crystal, space group, theory, theoretical density [g/cm3], signed distance to the hull of all other phases (positive above) [meV/atom]
PbSc2Br6Cl2, #3, rev-vdW-DF2, 4.08, 55